First-principles data

DFT-r2SCAN gives HfTaSi (P4/nmm) a volume of the conventional unit cell of 106.3 Å³, a number of formula units Z of 2 and a volume per atom of 17.71 Å³. DFT-PBE predicts that BaCu₂ (P6/mmm) has a cell volume V of 75.39 Å³, a number of atoms in the cell of 3 and a volume per atom of 25.13 Å³.